{"compound": "NbTaSi", "system": "slab cut parallel to the (110) plane, about 9 Å thick ({112} on the underlying tetragonal axes), with W for the outermost Ta", "method": "r2SCAN", "computed E_g [eV]": 0.00}
{"compound": "CuP15", "space_group": "P-1, triclinic", "method": "HSE06", "computed E_g [eV]": 1.79}
{"compound": "Pd7Ni", "space_group": "Fm-3m", "method": "HISS", "computed E_g [eV]": 0.00}
{"compound": "Pd2NiCo", "space_group": "P-6m2, hexagonal", "method": "HSE06", "computed E_g [eV]": 0.00}
{"compound": "MnSiON", "space_group": "Pca2_1, orthorhombic", "method": "HSE06", "computed E_g [eV]": 0.24}
{"compound": "arsenolite (arsenic(III) oxide)", "measured": "band gap 4.0 eV (senarmontite type)", "method": "HSE06", "computed E_g [eV]": 5.40}
{"compound": "C4H6O6Zn", "space_group": "P2_1/c, monoclinic", "method": "r²SCAN+rVV10", "computed E_g [eV]": 3.20}
{"compound": "alpha-krypton(II) fluoride", "method": "r²SCAN+rVV10", "computed E_g [eV]": 3.44}